| Compound | Space group | Theory | Result |
|---|---|---|---|
| MgPdSn | Pnma | r2SCAN meta-GGA | unit cell volume (Z = 4) 249.5 Å³ |
| PbS2 | P63mc | r2SCAN+D3(BJ) | unit cell volume 145.3 Å³; number of formula units Z 2; volume per atom 24.21 Å³ |
| As2 Cl2 Se1 Te1 | P-1, #2 | r2SCAN+D3(BJ) | unit cell volume (12 atoms) 314.0 Å³; volume per atom 26.17 Å³ |
| In2 N3 Sc1 | Immm, #71 | GGA-PBEsol | unit cell volume (12 atoms) 145.8 Å³ |
| Pt1 V1 | P4/mmm, #123 | r2SCAN meta-GGA | unit cell volume (2 atoms) 28.40 Å³ |
| Al1 Ga1 In2 N4 | R3m, #160 | r2SCAN+SOC | unit cell volume (hexagonal axes, 24 atoms) 316.3 Å³; volume per atom 13.18 Å³ |
| K1 La1 S2 | R-3m, #166 | GGA-PBEsol | unit cell volume (hexagonal axes, Z = 3) 338.2 Å³ |
| hexagonal La2O3 | P-3m1 | SevenNet-0 (machine-learned potential) | unit cell volume 83.08 Å³; number of atoms in the cell 5; volume per atom 16.62 Å³ |